Compound, Symmetry, Theory, Vibrational Helmholtz energy A_vib at 50 K [meV atom⁻¹], Vibrational Helmholtz energy A_vib at 100 K [meV atom⁻¹], Vibrational Helmholtz energy A_vib at 200 K [meV atom⁻¹], Vibrational Helmholtz energy A_vib at 298 K [meV atom⁻¹], Vibrational Helmholtz energy A_vib at 600 K [meV atom⁻¹], Vibrational Helmholtz energy A_vib at 1000 K [meV atom⁻¹]
ZnTe, P6422, r2SCAN+rVV10, 21, 15, -12, -50, -212, -486
B1 lithium bromide, -, DFT-r2SCAN, 27, 22, 0.0, -33, -178, -430
Mg2TiSiN4, Pmn2_1, DFT-r2SCAN, 88, 88, 83, 73, 11, -124
BaMgO2, P3_121, DFT-r2SCAN, 55, 52, 39, 18, -85, -278